DFT results

formula, space group, method, result
Mn1 O6 Sr2 W1, C2/m, r²SCAN+U, ⟨q_Bader⟩(Sr) 1.64 e; ⟨q_Bader⟩(Mn) 1.57 e; ⟨q_Bader⟩(W) 3.17 e; ⟨q_Bader⟩(O) -1.34 e
Fe1 O8 P2 Zn2, P-1, r²SCAN+U, ⟨q_Bader⟩(Zn) 1.41 e; ⟨q_Bader⟩(Fe) 1.58 e; ⟨q_Bader⟩(P) 3.88 e; ⟨q_Bader⟩(O) -1.52 e
Cu3 F7 Zn1, R3m, r²SCAN+U, ⟨q_Bader⟩(Cu) 1.24 e; ⟨q_Bader⟩(Zn) 1.49 e; ⟨q_Bader⟩(F) -0.75 e
Sc2NiRhAl4, Amm2, r²SCAN, ⟨q_Bader⟩(Sc) 1.55 e; ⟨q_Bader⟩(Ni) -3.20 e; ⟨q_Bader⟩(Rh) -3.81 e; ⟨q_Bader⟩(Al) 0.98 e
Cs2 P2 Rb2 Zn1, R-3m, r²SCAN+rVV10, ⟨q_Bader⟩(Cs) 0.70 e; ⟨q_Bader⟩(Rb) 0.74 e; ⟨q_Bader⟩(Zn) 0.09 e; ⟨q_Bader⟩(P) -1.48 e
ScPd4Zn3, R-3m, r²SCAN, ⟨q_Bader⟩(Sc) 1.64 e; ⟨q_Bader⟩(Pd) -0.69 e; ⟨q_Bader⟩(Zn) 0.37 e
P2 Rh5 Y1, Immm, r²SCAN, ⟨q_Bader⟩(Y) 1.84 e; ⟨q_Bader⟩(Rh) -0.31 e; ⟨q_Bader⟩(P) -0.13 e
Zn2(TeO3)F2, Pnma, r²SCAN, ⟨q_Bader⟩(Zn) 1.46 e; ⟨q_Bader⟩(Te) 2.40 e; ⟨q_Bader⟩(O) -1.24 e; ⟨q_Bader⟩(F) -0.80 e